Calculated properties

Within r²SCAN, Na₃LiHf₂Se₆ (space group #12) is found to have an energy above hull of 0.0 meV/atom, a cohesive energy of 4.26 eV/atom, a density of 5.48 g/cm³ and a formation energy with spin-orbit coupling of -1.536 eV/atom.

Na₃MgIn₃I₈ (space group #166) was studied in r²SCAN+rVV10, where its energy above hull equals 52 meV/atom, its cohesive energy equals 2.64 eV/atom, its density equals 4.20 g/cm³ and its formation energy with spin-orbit coupling equals -0.973 eV/atom.

Within r²SCAN+rVV10, Li2SiTe3 (space group Cmc21) is found to have an energy above hull of 32 meV/atom, a cohesive energy of 3.20 eV/atom, a density of 4.01 g/cm³ and a formation energy with spin-orbit coupling of -0.603 eV/atom.

CaNiNpO₆ (space group #15) was studied in r²SCAN+U, where its energy above hull equals 136 meV/atom and its density equals 6.05 g/cm³.

Within r²SCAN+rVV10, Rb₂MoSe₂S (space group #12) is found to have an energy above hull of 31 meV/atom, a cohesive energy of 3.75 eV/atom and a density of 3.85 g/cm³.

Within r²SCAN, K₂Hf₃OF₁₂ (space group #166) is found to have an energy above hull of 0.0 meV/atom, a cohesive energy of 5.81 eV/atom, a density of 5.87 g/cm³ and a formation energy with spin-orbit coupling of -3.912 eV/atom.

Within r²SCAN+rVV10, SrBSe₃ (space group #14) is found to have an energy above hull of 80 meV/atom, a cohesive energy of 4.25 eV/atom and a density of 4.42 g/cm³.

NaSnP (space group #186) was studied in r²SCAN+rVV10, where its energy above hull equals 0.0 meV/atom, its cohesive energy equals 3.11 eV/atom, its density equals 3.80 g/cm³ and its formation energy with spin-orbit coupling equals -0.392 eV/atom.

Within r²SCAN+rVV10, Na₃BiSc₂Te₆ (space group #12) is found to have an energy above hull of 9 meV/atom, a cohesive energy of 3.60 eV/atom, a density of 5.26 g/cm³ and a formation energy with spin-orbit coupling of -1.117 eV/atom.

Within r²SCAN, SrNpO₂(SeO₃)₂ (space group #2) is found to have an energy above hull of 0.0 meV/atom, a cohesive energy of 4.91 eV/atom, a density of 5.16 g/cm³ and a formation energy with spin-orbit coupling of -2.086 eV/atom.

In experiments on Ag2In2SiSe6 (Cc), the density is 5.5941 g/cm³ (monoclinic, calculated from X-ray cell). Ag₂In₂SiSe₆ (space group #9) was studied in r²SCAN+rVV10, where its energy above hull equals 0.0 meV/atom, its cohesive energy equals 3.49 eV/atom and its density equals 5.58 g/cm³.

Ba₄ZnTiTa₂O₁₂ (space group #141) was studied in r²SCAN, where its energy above hull equals 8 meV/atom, its cohesive energy equals 6.39 eV/atom, its density equals 7.50 g/cm³ and its formation energy with spin-orbit coupling equals -3.174 eV/atom.

Within r²SCAN+rVV10, Rb₂YUSe₄ (space group #10) is found to have an energy above hull of 4 meV/atom, a cohesive energy of 4.68 eV/atom, a density of 5.42 g/cm³ and a formation energy with spin-orbit coupling of -1.810 eV/atom.

Ga₄SiSe₇ (space group #7) was studied in r²SCAN+rVV10, where its energy above hull equals 89 meV/atom, its cohesive energy equals 3.54 eV/atom and its density equals 4.59 g/cm³.

CsSb₂O₄(PO₄) (space group #12) was studied in r²SCAN, where its energy above hull equals 0.0 meV/atom, its cohesive energy equals 4.59 eV/atom, its density equals 4.56 g/cm³ and its formation energy with spin-orbit coupling equals -1.923 eV/atom.

Experiment gives BaGa2As2 (phase not stated) a density of 5.53 g/cm³ (200 K, calculated from X-ray cell). BaGa2As2 (space group P2/m) was studied in r²SCAN+rVV10, where its energy above hull equals 24 meV/atom, its cohesive energy equals 3.67 eV/atom and its density equals 5.53 g/cm³.